orthorhombic Na2TlBO3 (Pmmn)
functional: r2SCAN
total spin moment: 0.00 μB per formula unit

RbNa2Y3Hg6 (P4/nmm)
functional: r²SCAN+rVV10
total magnetization per formula unit: 0.00 Bohr magnetons

MoRuIrO6 (P3m1)
functional: optB88-vdW
remark: another spin order may be lower
total spin moment: 1.86 μB per formula unit

L21 TmCu2In
functional: PBE+U
remark: other calculations of this phase find no net moment
magnetic moment: 1.53 μB per formula unit

hexagonal VCu3 (P63/mmc)
functional: PBEsol
remark: not the ground state
magnetic moment: 1.55 μB/formula unit

monoclinic TlBa6Lu2Ta3O18 (C2/m)
functional: r2SCAN
net magnetic moment: 0.00 μB per formula unit

Cs3BaClF4 (I4/mcm)
functional: r2SCAN
magnetic moment per formula unit: 0.00 μB

trigonal Li5Ag4Sb3 (P3m1)
functional: r2SCAN
total spin moment: 0.00 μB per formula unit

tetragonal Hf6Os5Au2 (I4/mmm)
functional: r2SCAN
total magnetic moment per formula unit: 0.00 μB

cubic Na2PbBr4 (Fd-3m)
functional: r²SCAN+rVV10
total magnetic moment: 0.00 μB per formula unit

CuGaGeTe4 (I-4)
functional: r²SCAN+rVV10
magnetic moment: 0.00 μB/formula unit

SbS2 (C2/m)
functional: r²SCAN+rVV10
magnetic moment: 0.00 μB/formula unit

Zr2N (R-3m)
functional: r2SCAN
total spin moment: 0.00 μB per formula unit

wurtzite ZnO (P63mc)
functional: r2SCAN
net magnetic moment: 0.00 μB/formula unit

perovskite YRuO3
functional: HSE06
total magnetic moment per formula unit: 0.00 μB

triclinic Ge2SiH (P-1)
functional: r²SCAN+rVV10
total magnetization per formula unit: 0.00 Bohr magnetons